With r2SCAN, we obtain for a (110)-oriented cubic Fe₄TiSc surface (F4̄3m) (half a plane of Fe termination above ScTiFe₂) an E_surf of 2.4 J/m².
Calculations on the (110) surface of CNCl (Pmmn) (another cut) with r2SCAN yield an E_surf of 0.1 J/m².
With r2SCAN, we obtain for a (101̄1)-oriented rhombohedral Sn₃SrSe₄ surface (R3m) an E_surf of 0.2 J/m².
Calculations on a (001)-oriented tetragonal Th₂N₂Te surface (I4/mmm) with r2SCAN (remark: may be polar) yield an E_surf of 1.6 J/m².
With r2SCAN, we obtain for a (011)-oriented orthorhombic TaTl₃O₄ surface (Imm2) an E_surf of 0.2 J/m².
With r2SCAN, we obtain for a (201̄)-oriented monoclinic Pt₅B₂ surface (C2/c) an E_surf of 1.5 J/m².
With r2SCAN+SOC, we obtain for a (110)-oriented cubic MoV₃ surface (Fm3̄m) (4.2 Å slab) (remark: doubtful: it includes the strain energy of another functional's geometry) an E_surf of 2.8 J/m².
Calculations on a (111)-oriented cubic InCo₄CuSe₈ surface (F4̄3m) (NSP calculation) with r2SCAN (remark: may be polar) yield an E_surf of 0.8 J/m².
With r2SCAN, we obtain for a (0001)-oriented hexagonal Al₇Y₂NaC₇ surface (P6₃/mmc) (remark: may be polar) an E_surf of 1.1 J/m².
Calculations on the (112) surface of Nb3B4 (Immm) with r2SCAN yield an E_surf of 2.8 J/m².
Calculations on a (011)-oriented orthorhombic AgSr₄LiAs₂Te₂ surface (Pmmn) with r2SCAN+rVV10 yield an E_surf of 0.8 J/m².
Calculations on a (100)-oriented tetragonal Al₅Zn₆Mg₄Li₄NaTe₂₀ surface (I4̄) with r2SCAN yield an E_surf of 0.5 J/m².
With r2SCAN, we obtain for a (0001)-oriented trigonal Zn₂Cu₂Ca₃Sb₄ surface (P3̄m1) an E_surf of 0.3 J/m².
Calculations on a (310)-oriented orthorhombic sodium octahydrotriborate surface (Pmn2₁) with r2SCAN+rVV10 yield an E_surf of 0.2 J/m².
With r2SCAN, we obtain for a (120)-oriented tetragonal Ta₄HfAs₄ surface (I4/m) an E_surf of 1.4 J/m².
Calculations on a (101)-oriented tetragonal Rh₂HoP₂ surface (P4/nmm) with r2SCAN yield an E_surf of 1.2 J/m².
Calculations on a (111)-oriented cubic SnV₃ surface (Pm3̄n) (half a plane of V termination above Sn) with r2SCAN yield an E_surf of 2.1 J/m².
With r2SCAN, we obtain for a (101)-oriented tetragonal Ta₂Gd₂O₅N₂ surface (I4₁22) an E_surf of 1.3 J/m².
Calculations on a (101)-oriented orthorhombic TiZrC surface (Imma) with r2SCAN yield an E_surf of 2.4 J/m².
With r2SCAN, we obtain for the (110) surface of V6InGa (P4/mmm) an E_surf of 2.6 J/m².
Calculations on the (10-14) surface of SrMn(CO3)2 (R-3) (ending in O over O and SrMnC2O2) with r2SCAN+U yield an E_surf of 0.5 J/m².
Calculations on the (3-1-21) surface of Nb3Mo3AlSn (R3) with r2SCAN yield an E_surf of 2.5 J/m².
Calculations on a (101)-oriented tetragonal tungsten disilicide surface (I4/mmm) with PBEsol yield an E_surf of 2.4 J/m².
Calculations on a (112̄0)-oriented rhombohedral Ru₂Fe₈TiSi₉ surface (R3̄m) (NSP calculation) with PBEsol yield an E_surf of 2.2 J/m².